| Compound | Symmetry | Theory | Result |
|---|---|---|---|
| Ag2AlNi | F-43m, cubic | r2SCAN | volume of the unit cell (16 atoms) 235.5 Å³ |
| Mo2S3 | P21/m, monoclinic | r2SCAN | volume of the unit cell (10 atoms) 167.1 Å³ |
| Br7Cs3Sn | P4/mbm, tetragonal | r2SCAN+rVV10 | volume of the unit cell (Z = 2) 843.9 Å³; volume per atom 38.36 Å³ |
| GeSi | Cmc21, orthorhombic | LDA | volume of the unit cell 164.6 Å³; number of formula units Z 4 |